Computed values

calcium monophosphide (C2/m) by GGA-PBEsol => cell volume V 173.6 Å³, number of atoms in the cell 8
Ir$_{3}$B (P6$_{3}$/mmc) by r²SCAN => unit cell volume (8 atoms) 99.44 Å³, volume per atom 12.43 Å³
InGa (Pmmm) by r²SCAN => volume of the unit cell 44.28 Å³, number of formula units Z 1
Cs2BiClF4 (P4/mmm) by r²SCAN => volume of the unit cell (Z = 1) 181.2 Å³
La4Rh4AgAu (C2/m) by HSE => conventional cell volume 469.6 Å³, number of atoms in the cell 20, volume per atom 23.48 Å³
orthorhombic dicalcium germanide by optB86b-vdW => unit cell volume 325.1 Å³, number of atoms in the cell 12
Al2Si2O7 (P21/c) by MACE-MPA-0 (machine-learned potential) => volume of the unit cell 237.0 Å³, number of atoms in the cell 22
Li$_{2}$EuGeS$_{4}$ (I$\bar{4}$2m) by PET-OMat-S (machine-learned potential) => cell volume (Z = 2) 333.0 Å³
ZrTa$_{2}$B$_{7}$ (C2/m) by r²SCAN => conventional cell volume (Z = 4) 387.6 Å³
MgAg2Zn (Fm-3m) by r2SCAN+rVV10 => unit cell volume (16 atoms) 260.6 Å³
Ca$_{3}$Ac$_{2}$Ta$_{2}$N$_{6}$ (I4/mmm) by r²SCAN => conventional cell volume (26 atoms) 506.5 Å³, volume per atom 19.48 Å³
CoAu$_{3}$ (Pm$\bar{3}$m) by GGA-PBE (remark: not the ground state) => cell volume (4 atoms) 66.56 Å³, volume per atom 16.64 Å³
LiIn$_{2}$S$_{3}$Br (R$\bar{3}$m) by r2SCAN+rVV10 => volume of the conventional unit cell (hexagonal axes) 954.7 Å³, number of atoms in the cell 42
magnesium tin nitride (R3m) by WC => unit cell volume (hexagonal axes) 169.6 Å³, number of formula units Z 3, volume per atom 14.13 Å³
ThSnI (P4/nmm) by r²SCAN => unit cell volume 195.6 Å³, number of formula units Z 2
bismuth disulfide (C2/c) by GGA-PBEsol => unit cell volume 586.2 Å³, number of formula units Z 8